First-principles data

Q: What does DFT-PBEsol give for a neutral native La interstitial (Laᵢ) in In₅FeLa (#123) (calculated in a cell of 28 atoms) (remark: not the ground state)?
A: The DOS near EF (about ±0.4 eV) is 0.749 states/eV per atom, the near-EF spin polarization is -34.52 %, the net μ_spin per cell is 5.749 Bohr magnetons and the maximum spin magnetic moment on a single atom is 1.678 Bohr magnetons.

Task: estimate the r²SCAN+U result for NiCaP₂O₇(001) surface (#2) (terminated by a half layer of O over a half layer of O and Ca).
Answer: surface energy σ 0.59 J/m^2

Task: estimate the hybrid DFT (HSE06) result for Au2SnTe3 (Imm2).
Answer: calculated band-gap energy 0.00 eV

Task: estimate the r²SCAN+rVV10 result for a hexagonal CdS (112̄0)/AlInAs₂ (100) [zincblende (110)] junction.
Answer: work of separation W_sep 0.85 J/m^2, minimum distance across the interface d_min 2.22 Å and interface dipole potential -0.14 eV